Calculated properties

[DFT (r2SCAN)] SrIr2Ga2B [No. 123]: formation enthalpy = -0.58 eV per atom
[DFT-PBEsol] CaCoGa4 [Cmcm]: formation enthalpy = -0.40 eV per atom
[N12] Mn3Fe6Co2Ni4 [No. 2] (remark: doubtful: it includes the strain energy of another functional's geometry): formation enthalpy = 0.03 eV per atom
[TPSS] Si3Ge5 [Amm2] (remark: doubtful: it includes the strain energy of another functional's geometry): formation enthalpy = 0.03 eV per atom
[DFT (r2SCAN)] CaNb4Pd2 [P4/mmm]: formation enthalpy = -0.24 eV per atom
[DFT (r2SCAN)] TiMo4Ga2 [No. 25]: formation enthalpy = -0.27 eV per atom
[DFT (r2SCAN)] FePtAl [No. 194]: formation enthalpy = -0.61 eV per atom
[DFT-PBEsol] SrSc2FeO6 [No. 148]: formation enthalpy = -2.66 eV per atom
[r2SCAN+rVV10] C4H10CaN2O10 [No. 15]: formation enthalpy = -0.79 eV per atom
[DFT (r2SCAN)] ZrTiAl [P63/mmc]: formation enthalpy = -0.36 eV per atom
[DFT (LDA)] LiAu2 [No. 227]: formation enthalpy = -0.30 eV per atom
[MACE-MPA-0 (machine-learned potential)] Rb2KAg3Sb2 [No. 166]: formation enthalpy = -0.34 eV per atom